Q: What does revTPSS give for the neutral point defect H$_{\mathrm{i}}$ in InGa$_{5}$Al$_{2}$P$_{8}$ (space group #6) (32-atom supercell, elemental reference states) (remark: doubtful: it includes the strain energy of another functional's geometry)?
A: The formation energy E$_{f}$ is 2.0 eV.

Q: What does MS2 give for SrPbCu$_{2}$P$_{2}$ (space group #164) (using the SrPbCu$_{2}$As$_{2}$ cell parameters)?
A: The density of states N(E) averaged over approximately E$_{F}$ ± 0.2 eV is 0.189 states/eV per atom.

Task: estimate the r2SCAN meta-GGA result for Zn2SnO4 (space group P4122).
Answer: temperature coefficient of the valence band edge at room temperature (fixed lattice) 0.36 meV/K, zero-point shift ΔE$_{VBM}$ without lattice expansion 259 meV and VBM renormalization at room temperature without thermal expansion 314 meV

Q: What does r2SCAN meta-GGA give for CrMoN2 (space group P63/mmc)?
A: The G-modulus is 163 GPa and the modulus of elasticity in tension is 411 GPa.

Task: estimate the r2SCAN meta-GGA result for Tc$_{2}$Ge (space group #139).
Answer: net magnetic moment μ 0.0 μB per atom

Task: estimate the PET-OMat-S (machine-learned potential) result for the point defect Sc$_{\mathrm{Ti}}$ (7-fold site) in Ti$_{5}$Se$_{4}$ (space group #87) (substitution level 1/15).
Answer: energy of substitution -0.4 eV

Task: estimate the r2SCAN meta-GGA result for GeSn$_{6}$C (space group #156) ((0001) plane strained biaxially by +2.4%) (remark: without LO-TO splitting).
Answer: highest-frequency Γ mode without LO–TO splitting 514 cm⁻¹

Task: estimate the r2SCAN meta-GGA result for SrY$_{2}$F$_{8}$ (space group #12).
Answer: elastic stiffness C11 193 GPa, elastic stiffness C12 46.2 GPa, elastic stiffness C13 42.7 GPa, elastic stiffness C22 191 GPa, elastic stiffness C23 55.4 GPa and elastic stiffness C33 153 GPa

Q: What does r2SCAN meta-GGA give for Ag3PtF7 (space group Cm)?
A: The largest linear electro-optic coefficient is 7.16 pm/V, the maximum electro-optic figure of merit n³r is 50.5 pm/V and the largest n³r divided by the dielectric constant along the field is 7.45 pm/V.

Task: estimate the r2SCAN meta-GGA result for BaPtZn (space group #62).
Answer: 5p-projected electron count per Ba site in the occupied bands 6.0, Ba 5p-band center vs. E$_{F}$ (occupied states) -13.79 eV, 5d-projected electron count per Pt site in the occupied bands 9.5, Pt 5d-band center vs. E$_{F}$ (occupied states) -2.89 eV, 3d-projected electron count per Zn site in the occupied bands 10 and Zn 3d-band center vs. E$_{F}$ (occupied states) -7.35 eV

Q: What does MACE-MPA-0 (machine-learned potential) give for Zr$_{2}$Fe$_{2}$GeSb (space group #122)?
A: The elastic constant C$_{44}$ is 48.32 GPa, the ν$_{VRH}$ is 0.314, the polycrystalline longitudinal sound velocity is 5.261 km s⁻¹, the transverse elastic wave velocity in the polycrystal is 2.738 km s⁻¹ and the Debye temperature from elastic wave velocities is 347.3 K.

Q: What does r2SCAN+rVV10 give for Ba$_{2}$AgAuSb$_{2}$ (space group #187)?
A: The electric field gradient V$_{zz}$ at Ba is -1.07 ×10²¹ V/m², the Ba quadrupolar asymmetry parameter η$_{Q}$ is 0.00, the absolute value of the nuclear quadrupole coupling constant of barium is 6.13 MHz, the highest Ba NQR frequency is 3.07 MHz, the electric field gradient V$_{zz}$ at Ag is 19.2 ×10²¹ V/m² and the Ag quadrupolar asymmetry parameter η$_{Q}$ is 0.00.